Computed values

compound	space group	theory	result
rhombohedral Ca2BN2Br	R-3m	r²SCAN	magnitude of the B quadrupole coupling constant 3.56 MHz; highest B NQR frequency 1.78 MHz; main component V_zz of the EFG tensor at N -0.44 ×10²¹ V/m²; N-site field-gradient asymmetry parameter 0.00; magnitude of the N quadrupole coupling constant 0.217 MHz; highest N NQR frequency 0.163 MHz
orthorhombic Hf2TiPd3	Cmmm	r²SCAN	magnitude of the Ti quadrupole coupling constant 9.41 MHz; highest Ti NQR frequency 1.87 MHz